Calculated properties

MS1 predicts that CuScSe2 (space group P4/mmm) has a unit-cell volume of 77.72 Å³ and a number of formula units Z of 1.

r²SCAN predicts that Li4YLu3Pt4Ge4 (space group P-43m) has a unit cell volume (16 atoms) of 266.4 Å³.

GGA-PBEsol predicts that In3Ga2P5 (space group R3m) has a cell volume (hexagonal axes, 30 atoms) of 697.4 Å³.

r²SCAN+rVV10 predicts that In7AlAs8 (space group F-43m) has a cell volume of 1752 Å³ and a number of formula units Z of 4.

MACE-MPA-0 (machine-learned potential) gives MgSnGe2Sb4 (space group Cm) a volume of the conventional unit cell of 425.1 Å³ and a number of formula units Z of 2.

GGA-PBEsol gives CaCoAuGe2 (space group I-4m2) a cell volume of 178.4 Å³, a number of atoms in the cell of 10 and a volume per atom of 17.84 Å³.

r²SCAN+rVV10 gives MgInGaS4 (space group P4122) a unit-cell volume of 569.5 Å³ and a number of formula units Z of 4.

GGA-PBEsol gives Mn3Ga3C (space group Pbcm) a unit cell volume (Z = 4) of 323.7 Å³.